## pyrochlore Y2Ge2O7, substitutional Al impurity at the Ge site
r2SCAN with HSE06 band edges results
remark: further charges may be stable
ZPL position for electron capture by a center of charge 0: 4.21 eV
relaxation energy for electron capture in charge state 0: 1.16 eV
average phonon energy for electron capture in charge state 0: 58 meV
lower limit of the Huang-Rhys parameter for electron capture at q = 0: 19.9
classical electron capture barrier ΔEb (initial charge 0): 2.01 eV
luminescence band maximum for radiative capture of an electron by the defect with charge 0: 3.05 eV

## NiGe(011) grown on Si2N2O(110)
r2SCAN+rVV10 results
remark: this method failed a lab check: work of separation
work per unit area to separate the interface into two free surfaces: 1.53 J m-2

## C15H18N4 (P-1)
r2SCAN+rVV10 results
energy above the convex hull: 159 meV atom⁻¹
E_coh per atom: 4.83 eV per atom
ρ: 1.33 g cm⁻³

## Sr3Au2Ga9 (Immm)
r2SCAN meta-GGA results
electronic density of states at the Fermi level N(EF): 0.30 per eV per atom